compound; space group; system; functional; electronic heat capacity coefficient γ [mJ/(mol K²)]
Cu3Au-type VIr3; -; -; PBEsol+DMFT; 5.340
TaCoTe2; P21/c, No. 14; under 6 GPa pressure; PBEsol+DMFT; 7.392